Simulation summary

* La2CuGa in Fm-3m: r²SCAN calculated band gap 0.00 eV
* W2Mo2S5Te3 in P3m1, Bi on the Te site (Bi_Te) (site 3 of 3), 1 of 9 replaced: r2SCAN+D3(BJ) substitution energy E_sub 1.30 eV
* In2TaNbO8 in P2: LDA volume 11.8 Å³/atom
* BiMgMn2O6 in R3: r2SCAN+U magnetic moment per atom 0.70 μ_B/atom
* Sr5FeTi4O15 in C2/m: r2SCAN+U formation energy relative to the convex hull 17 meV per atom, crystal density 5.17 g/cm3
* 2H delafossite AgCoO2, hole carriers: r2SCAN+U with spin–orbit coupling thermopower S with 1e+18 carriers/cm³ at 900 K 895 uV/K, thermopower S with 1e+19 carriers/cm³ at 900 K 701 uV/K, thermopower S with 1e+20 carriers/cm³ at 900 K 503 uV/K, thermopower S with 1e+21 carriers/cm³ at 900 K 303 uV/K
* Ge2Pb7C in R3m: LDA density of states N(E) averaged over approximately EF ± 0.2 eV 0.188 states/eV per atom
* Ta3AlB8 in P6/mmm, Cl on the B site (Cl_B) (site 1 of 2), 4.17% Cl-doped: r²SCAN density of states N(E) averaged over approximately EF ± 0.4 eV 0.196 states/eV per atom
* NaCl-type HoP: r²SCAN real part ε1 of the complex permittivity for 633 nm light 7.4, imaginary dielectric function ε2(633 nm) 10
* pyrite-type SiN2, +1.5% strain along the [110] axis, no transverse cell relaxation: r²SCAN min. optical phonon freq. at Γ (imag. as negative) 411.4 1/cm, one-third of the trace of the high-frequency dielectric tensor 5.248, zero-frequency electronic refractive index (directional average) 2.291
* YNiAs in P63/mmc: GGA-PBEsol formation energy from the elements -1.11 eV atom⁻¹
* ErFe4Si2 in Pnnm: r²SCAN (remark: 4f moments left out; the magnetic order is undecided) magnetic moment per atom 1.29 μ_B/atom
* Pb4SSe3 in P-1, Te on the S site (Te_S), 1 of 4 replaced: r2SCAN+SOC (remark: doubtful: it includes the strain energy of another functional's geometry) substitution energy E_sub 0.45 eV
* Ti2TaMoCu2 in P21/m, 2 + 2 superlattice: r2SCAN+SOC density of states N(E) averaged over approximately EF ± 0.4 eV 0.701 states/eV per atom
* orthorhombic CsPbBr3 in Pnma: vdW-DF-cx C33 16.7 GPa, C44 5.7 GPa, C66 6.9 GPa
* InGeTe in R-3m: r2SCAN+rVV10 first-neighbor distance r(Ge–Ge) 2.54 Å, nearest-neighbour In–Ge distance 2.62 Å, nearest-neighbour In–Te distance 2.81 Å